{"formula": "tetragonal Ir₂Cr", "sg": "I4/mmm", "xc": "DFT-r2SCAN", "magnetic moment [μB per formula unit]": 0.00}
{"formula": "triclinic GaCdAsO", "sg": "P1", "xc": "r²SCAN+rVV10", "net moment [μB/formula unit]": 0.00}
{"formula": "trigonal CoRu", "sg": "P3m1", "xc": "DFT-PBEsol", "remark": "another spin order may be lower", "magnetic moment per formula unit [μB]": 1.05}
{"formula": "NiCu6Zn12", "sg": "R-3", "xc": "r²SCAN+rVV10", "total magnetic moment per formula unit [μB]": 0.00}
{"formula": "monoclinic Ni₇MgB₁₆O₃₂", "sg": "C2", "xc": "r²SCAN+U", "total spin moment per formula unit [μB]": 2.00}
{"formula": "V3Te4", "sg": "C2/m", "xc": "r²SCAN+rVV10", "remark": "the magnetic order is undecided", "net magnetic moment per f.u. [μB]": 0.00}
{"formula": "tetragonal IrCo₃Fe₂Ti₆", "sg": "I4mm", "xc": "DFT-r2SCAN", "remark": "doubtful; another spin order may be lower", "total spin moment [μB/formula unit]": 3.54}
{"formula": "EuCu6P2", "sg": "P4/mmm", "xc": "DFT-r2SCAN", "magnetic moment per formula unit [μB]": 6.8}